First-principles data

We ran DFT-r2SCAN on NpO2(IO3) (Pna21) and found that its ΔE to next VB (same spin) is 0.00 eV and its absolute energy difference between the majority- and minority-spin VBMs is 1.48 eV. We ran DFT-HSE06 on CaSn(H2PO2)6 (R-3) and found that its theoretical smallest direct gap is 6.26 eV, its theoretical band gap including spin-orbit coupling is 6.12 eV and its theoretical min. direct gap (incl. SOC) is 6.27 eV. We ran DFT-r2SCAN on Zr3S (Cmcm) and found that its Zr 4d PDOS at EF (states/eV/Zr atom) is 0.59 and its S 3p PDOS at EF (states/eV/S atom) is 0.033. We ran r2SCAN+U on Mg2CrWO6 (P1) and found that its mean atoms-in-molecules (AIM) charge on Mg is 1.76 e, its mean atoms-in-molecules (AIM) charge on Cr is 1.89 e, its mean atoms-in-molecules (AIM) charge on W is 2.88 e and its mean atoms-in-molecules (AIM) charge on O is -1.38 e. We ran DFT-r2SCAN on TbZrVO6 (P-1) (remark: 4f moments left out) and found that its magnetic moment is 0.00 Bohr magnetons per atom. When CuS3Br (Pmna) is calculated with DFT-r2SCAN, the first-neighbor distance r(S–S) is 2.08 angstrom, the nearest-neighbour Cu–S distance is 2.25 angstrom and the nearest-neighbour Cu–Br distance is 2.49 angstrom. We ran DFT-r2SCAN on Au2InAlS2Se2 (C2) ((010) biaxial strain, ε = -2%) and found that its average volume per atom is 24.5 Å³/atom. We ran r2SCAN+rVV10 on Na3Pb2NbSe6 (C2/m) and found that its principal EFG component Vzz at the Pb site is 2.20 ×10²¹ V/m², its quadrupole asymmetry parameter for lead is 0.35, its principal EFG component Vzz at the Nb site is -1.77 ×10²¹ V/m², its quadrupole asymmetry parameter for niobium is 0.04, its magnitude of CQ(Nb) is 13.7 MHz and its highest-frequency Nb NQR line is 2.28 MHz. We ran EAM (force field) on Zr2CoNi (P21/m) ((001) biaxial strain, ε = -1%) (remark: doubtful: it relaxed to a cell whose proportions differ from the given one's by over 8%) and found that its min. optical phonon freq. at Γ (imag. as negative) is 52.99 1/cm. We ran DFT-r2SCAN on Sc2Pt in contact with β-Ga2O3(100) and found that its specific interface energy γi is -4.59 J m-2. We ran DFT-r2SCAN on Hf4Rh5Ir (Cmmm) and found that its E_form is -0.86 eV per atom. When KIrS2 (R-3m) is calculated with WC, the directional harmonic mean hole mass ⟨1/mh*⟩⁻¹ is 0.865 m₀.